Computed values

Formula  Space group  Case  experiment  Method  Remark  Result
C16H12K2O6  P21/c  N on O's site, site 4e at 0.42 0.24 0.42  -  r2SCAN+rVV10 with HSE06 band edges  -  ZPL energy for hole capture by the -1 charge state 2.66 eV; Franck–Condon shift for hole capture at charge -1 0.33 eV; mean phonon energy ħω for hole capture at q = -1 121 meV; photoluminescence peak energy for radiative recombination of a valence-band hole with the defect in charge state -1 2.33 eV; luminescence band width at 300 K for capture of a hole by the defect with charge -1 0.48 eV
NiPd8Cu2  No. 12  -  -  DFT (r2SCAN)  -  electronic density of states at the Fermi level N(E_F) 0.91 per eV per atom
RaClF  No. 129  -  -  r2SCAN+rVV10 shifted to the HSE06 gap  -  ordinary refractive index at 589 nm 1.72; RI at 589 nm (along c) 1.71
AgBiP2S6  No. 2  fluorine at the sulfur position (F_S), 2i, frac. coords. 0.18 0.82 0.08, growth conditions minimizing the defect's E_form  -  r2SCAN+rVV10 with HSE06 band edges  -  E_form at the VBM (q = +3) -0.24 eV; E_form at the VBM (q = +1) -0.40 eV; E_form at the VBM (q = -1) 2.58 eV
Na2H4InO4I  No. 129  -  -  hybrid DFT (HSE06)  -  enthalpy of formation -1.33 eV per atom
Cu2CdSnTeSe3  Cm  -  -  r2SCAN+SOC  The undoped crystal's own electrons and holes change the coefficient by 10 μV/K or more up to 10¹⁹ per cm³ at 300 K, up to 10²⁰ at 600 K and up to 10²⁰ at 900 K, and the second set's often at heavier doping and lower temperature too. Those values, of which some even have their sign reversed, hang on the gap, and on giving electrons and holes the same relaxation time. r2SCAN usually makes a gap too narrow. HSE06 gives these bands a gap of 0.53 eV  equilibrium electron-hole pair density of the undoped crystal at 300 K 1.1e+18 per cm³; equilibrium electron-hole pair density of the undoped crystal at 600 K 6.1e+18 per cm³; equilibrium electron-hole pair density of the undoped crystal at 900 K 2e+19 per cm³
rutile ZnF2  P42/mnm  -  formation enthalpy -764 kJ/mol, or -2.64 eV/atom (tetragonal)  HSEsol  -  enthalpy of formation -2.51 eV per atom
film of body-centered cubic Nb(110) on cubic TlBr(110)  -  -  -  r2SCAN+rVV10  this method failed a lab check: work of separation  W_sep 1.33 J/m2
Ca2MnIr2  No. 71  -  -  DFT (r2SCAN)  -  plasma frequency ω_p 3.02 eV; Fermi-surface rms average of v_F 3.83 ×10⁵ m/s; ρ_0 × λ 23.3 ×10⁻¹⁶ Ω m²; ω_p,min 2.25 eV; largest principal plasma frequency 3.92 eV; electrical resistivity times electron mean free path (ρ·λ) for transport along the best axis 14.7 ×10⁻¹⁶ Ω m²
HgVO3  P-1  -  -  r2SCAN+rVV10  -  elastic tensor component C11 157 GPa; elastic tensor component C12 33.6 GPa; elastic tensor component C13 60.9 GPa; elastic tensor component C22 48.2 GPa; elastic tensor component C23 43.1 GPa; elastic tensor component C33 106 GPa
KIn3Te5  P213  -  -  hybrid DFT (HSE06)  -  theoretical minimum direct energy gap 1.55 eV
BaSn2Bi  No. 8  -  -  r2SCAN+rVV10  -  5d-projected local density of states at the Fermi level per eV per barium atom 0.33; 5s-projected local density of states at the Fermi level per eV per tin atom 0.050; 5p-projected local density of states at the Fermi level per eV per tin atom 0.37; 6s-projected local density of states at the Fermi level per eV per bismuth atom 0.036; 6p-projected local density of states at the Fermi level per eV per bismuth atom 0.53
Ca4Ti3SnSi4O20  No. 2  -  -  DFT (r2SCAN)  -  electronic band gap at the r2SCAN level without SOC 3.64 eV
barium nickel tantalate (Ba3NiTa2O9)  No. 164  (01-12) surface, top layer half a plane of O, then Ba, from the bulk band edges  -  hybrid DFT (HSE06)  -  surface ionisation energy 6.43 eV
LiMn2I6  No. 162  -  -  r2SCAN+U+rVV10  -  magnetic moment per atom 1.00 μB per atom
BaUMoO6  No. 15  -  -  hybrid DFT (HSE06)  -  theoretical minimum direct energy gap 1.85 eV